crystal & symmetry & method & cell volume (Z = 1) [Å³] \\
\hline
Hg₂Ce & P6/mmm & r2SCAN & 75.00 \\